According to r2SCAN, CaYZn (space group I4mm) has a mean Bader atomic volume of calcium of 17.6 Å^3, a mean Bader atomic volume of yttrium of 31.2 Å^3 and a mean Bader atomic volume of zinc of 35.9 Å^3.

According to r2SCAN, RhPtAuIn (space group F-43m) has a mean Bader atomic volume of rhodium of 16.2 Å^3, a mean Bader atomic volume of platinum of 18.4 Å^3, a mean Bader atomic volume of gold of 17.3 Å^3 and a mean Bader atomic volume of indium of 14.0 Å^3.

According to r2SCAN+U, Co2O(PO4) (space group I41/amd) has a mean Bader atomic volume of cobalt of 8.5 Å^3, a mean Bader atomic volume of phosphorus of 2.8 Å^3 and a mean Bader atomic volume of oxygen of 13.4 Å^3.

At the r2SCAN level, Tb3Ir2Ge3 (space group Cmcm) shows a mean Bader atomic volume of terbium of 17.0 Å^3, a mean Bader atomic volume of iridium of 24.5 Å^3 and a mean Bader atomic volume of germanium of 20.5 Å^3.

According to r2SCAN+U+rVV10, MnSb2F8 (space group C2/m) has a mean Bader atomic volume of manganese of 10.0 Å^3, a mean Bader atomic volume of antimony of 17.4 Å^3 and a mean Bader atomic volume of fluorine of 14.5 Å^3.

According to r2SCAN, HfTi2Sn (space group Cmcm) has a mean Bader atomic volume of hafnium of 17.8 Å^3, a mean Bader atomic volume of titanium of 15.2 Å^3 and a mean Bader atomic volume of tin of 30.2 Å^3.

According to r2SCAN, Cd2PaNpO8 (space group Cmmm) has a mean Bader atomic volume of cadmium of 14.4 Å^3, a mean Bader atomic volume of protactinium of 16.6 Å^3, a mean Bader atomic volume of neptunium of 13.6 Å^3 and a mean Bader atomic volume of oxygen of 14.2 Å^3.

According to r2SCAN+rVV10, Zn(NH3)2(NH2)Br (space group P21/c) has a mean Bader atomic volume of zinc of 12.4 Å^3, a mean Bader atomic volume of nitrogen of 17.1 Å^3, a mean Bader atomic volume of hydrogen of 3.9 Å^3 and a mean Bader atomic volume of bromine of 40.0 Å^3.

At the r2SCAN level, YAu3F12 (space group R-3c) shows a mean Bader atomic volume of yttrium of 11.6 Å^3, a mean Bader atomic volume of gold of 19.0 Å^3 and a mean Bader atomic volume of fluorine of 13.8 Å^3.

According to r2SCAN, SrNi6Si4 (space group P-6m2) has a mean Bader atomic volume of strontium of 15.2 Å^3, a mean Bader atomic volume of nickel of 12.4 Å^3 and a mean Bader atomic volume of silicon of 13.1 Å^3.

At the r2SCAN level, Y2Pt4Ga3Al (space group P-4m2) shows a mean Bader atomic volume of yttrium of 15.4 Å^3, a mean Bader atomic volume of platinum of 25.6 Å^3, a mean Bader atomic volume of gallium of 14.0 Å^3 and a mean Bader atomic volume of aluminum of 7.0 Å^3.

According to r2SCAN+rVV10, SrIn2As2 (space group P63/mmc) has a mean Bader atomic volume of strontium of 19.5 Å^3, a mean Bader atomic volume of indium of 26.6 Å^3 and a mean Bader atomic volume of arsenic of 33.9 Å^3.

According to r2SCAN, CaBi2PdO6 (space group R3) has a mean Bader atomic volume of calcium of 11.0 Å^3, a mean Bader atomic volume of bismuth of 19.2 Å^3, a mean Bader atomic volume of palladium of 11.2 Å^3 and a mean Bader atomic volume of oxygen of 13.3 Å^3.

At the r2SCAN level, Hf3Ni2PdAl3 (space group P-62m) shows a mean Bader atomic volume of hafnium of 14.4 Å^3, a mean Bader atomic volume of nickel of 21.3 Å^3, a mean Bader atomic volume of palladium of 27.7 Å^3 and a mean Bader atomic volume of aluminum of 10.4 Å^3.

According to r2SCAN, Ag2GeS3 (space group Cmc21) has a mean Bader atomic volume of silver of 21.8 Å^3, a mean Bader atomic volume of germanium of 13.5 Å^3 and a mean Bader atomic volume of sulfur of 25.7 Å^3.

According to r2SCAN, Li2PbCl4 (space group I-42d) has a mean Bader atomic volume of lithium of 3.8 Å^3, a mean Bader atomic volume of lead of 23.1 Å^3 and a mean Bader atomic volume of chlorine of 33.1 Å^3.

According to r2SCAN, HoAgSe2 (space group I41md) has a mean Bader atomic volume of silver of 21.1 Å^3, a mean Bader atomic volume of holmium of 15.8 Å^3 and a mean Bader atomic volume of selenium of 30.3 Å^3.

According to r2SCAN, LaPdZn6 (space group P4/mmm) has a mean Bader atomic volume of lanthanum of 23.2 Å^3, a mean Bader atomic volume of palladium of 20.3 Å^3 and a mean Bader atomic volume of zinc of 17.3 Å^3.

At the r2SCAN level, FePd9Ga2 (space group P4/mmm) shows a mean Bader atomic volume of iron of 10.7 Å^3, a mean Bader atomic volume of palladium of 15.6 Å^3 and a mean Bader atomic volume of gallium of 12.0 Å^3.

According to r2SCAN+rVV10, Na6PbBr8 (space group Fm-3m) has a mean Bader atomic volume of sodium of 9.6 Å^3, a mean Bader atomic volume of lead of 24.4 Å^3 and a mean Bader atomic volume of bromine of 41.7 Å^3.

According to r2SCAN, CsAu3Ga2 (space group Pnma) has a mean Bader atomic volume of cesium of 31.6 Å^3, a mean Bader atomic volume of gold of 25.5 Å^3 and a mean Bader atomic volume of gallium of 14.7 Å^3.

At the r2SCAN+rVV10 level, In2UI8 (space group C2/m) shows a mean Bader atomic volume of indium of 26.2 Å^3, a mean Bader atomic volume of uranium of 22.3 Å^3 and a mean Bader atomic volume of iodine of 51.3 Å^3.

At the r2SCAN level, LaVN3 (space group P1) shows a mean Bader atomic volume of lanthanum of 19.9 Å^3, a mean Bader atomic volume of vanadium of 8.4 Å^3 and a mean Bader atomic volume of nitrogen of 14.6 Å^3.

At the r2SCAN level, La3Rh7Pt2 (space group R-3m) shows a mean Bader atomic volume of lanthanum of 19.7 Å^3, a mean Bader atomic volume of rhodium of 17.7 Å^3 and a mean Bader atomic volume of platinum of 18.4 Å^3.

At the r2SCAN level, Ca3Al2P4 (space group Pnnm) shows a mean Bader atomic volume of calcium of 14.0 Å^3, a mean Bader atomic volume of aluminum of 6.5 Å^3 and a mean Bader atomic volume of phosphorus of 36.4 Å^3.

According to r2SCAN, LaNpSn6 (space group P4/mmm) has a mean Bader atomic volume of lanthanum of 22.8 Å^3, a mean Bader atomic volume of neptunium of 23.2 Å^3 and a mean Bader atomic volume of tin of 28.0 Å^3.

At the r2SCAN+rVV10 level, C10H13IO5S (space group P-1) shows a mean Bader atomic volume of carbon of 10.1 Å^3, a mean Bader atomic volume of hydrogen of 6.1 Å^3, a mean Bader atomic volume of oxygen of 16.8 Å^3, a mean Bader atomic volume of sulfur of 16.5 Å^3 and a mean Bader atomic volume of iodine of 17.8 Å^3.

At the r2SCAN level, Fe4Rh2Pd2Pt (space group C2/m) shows a mean Bader atomic volume of iron of 10.9 Å^3, a mean Bader atomic volume of rhodium of 16.1 Å^3, a mean Bader atomic volume of palladium of 15.0 Å^3 and a mean Bader atomic volume of platinum of 17.9 Å^3.

At the r2SCAN level, Sc2Ru5P3 (space group Cmc21) shows a mean Bader atomic volume of scandium of 9.8 Å^3, a mean Bader atomic volume of ruthenium of 15.9 Å^3 and a mean Bader atomic volume of phosphorus of 14.1 Å^3.

At the r2SCAN+rVV10 level, PdGeO4 (space group C2/m) shows a mean Bader atomic volume of palladium of 11.0 Å^3, a mean Bader atomic volume of germanium of 6.5 Å^3 and a mean Bader atomic volume of oxygen of 12.2 Å^3.

At the r2SCAN level, MnPt15Zn4 (space group P4/mmm) shows a mean Bader atomic volume of manganese of 9.5 Å^3, a mean Bader atomic volume of platinum of 16.5 Å^3 and a mean Bader atomic volume of zinc of 9.7 Å^3.

According to r2SCAN, Ba2SrF6 (space group Immm) has a mean Bader atomic volume of barium of 23.9 Å^3, a mean Bader atomic volume of strontium of 17.0 Å^3 and a mean Bader atomic volume of fluorine of 16.3 Å^3.